Computed values

With DFT (PBE), we obtain for MnRh (space group Pm-3m) (remark: other calculations of this phase find no net moment) a magnetic moment per formula unit of 4.07 μB.

With r2SCAN meta-GGA, we obtain for GaSiO₂ (space group P6̄m2, #187) a magnetic moment of 0.00 μB per formula unit.

Calculations on Na₂Ni₂ZrS₄ (space group P1̄, #2) with r2SCAN meta-GGA yield a magnetic moment per formula unit of 0.00 μB.

With r2SCAN meta-GGA, we obtain for Rb2TlGe3F9 (space group P3m1) a total magnetic moment of 0.00 μB/formula unit.